First-principles data

kyanite (Al₂SiO₅) in P1̄, silicon-site phosphorus, Wyckoff site 2i, x = 0.21, y = 0.7, z = 0.07; r²SCAN with HSE06 band edges; transition level above valence band (+1/-1): 6.21 eV; transition level below conduction band (+1/-1): 1.49 eV; transition level above valence band (-1/-3): 7.23 eV; transition level below conduction band (-1/-3): 0.47 eV
Sr₆CdSn(BO₃)₆ in R3̄; DFT-r2SCAN; mean phonon frequency (Sr): 134 cm-1; mean phonon frequency (Cd): 124 cm-1; mean phonon frequency (Sn): 218 cm-1; mean phonon frequency (B): 892 cm-1; mean phonon frequency (O): 469 cm-1
Ga₄NP₂As in Pmm2; DFT-HSE06; calculated band gap: 0.95 eV
Tl₃BiSe₃ in R3m; TPSSh; calculated band gap: 1.17 eV
Pt₈Co₂ZnHg in I4/mmm; DFT-PBEsol (remark: without LO-TO splitting); highest zone-center phonon frequency: 249 cm⁻¹
cubic YPd₃(110)/cubic ScPt(110) stack; r²SCAN+rVV10; work of separation: 3.37 J/m²; shortest distance across: 2.49 Å; contact potential: 0.75 eV
Ca₃Ti₂O₇ in Cmcm; r²SCAN shifted to the HSE06 gap; onset of direct absorption at 1 per μm: 4.05 eV; calculated onset above band gap: 0.25 eV; onset of direct absorption at 10 per μm: 4.58 eV; direct absorption at 589 nm: 0.00 per μm; efficiency of an ideal solar cell 0.5 μm thick by direct absorption: 0.1 %
MgPdIn₄ in I4/mcm; DFT-r2SCAN; bulk modulus: 64 GPa